DFT results

crystal	space group	functional	D(EF) [per eV per atom]
Ag₆Au₅In	#71	r²SCAN	0.26
TiNiPdZn	I-4m2	r²SCAN	0.27
BaAu₄In₂	#140	r²SCAN	0.44
W4MoCr5	P4/mmm	r²SCAN	0.44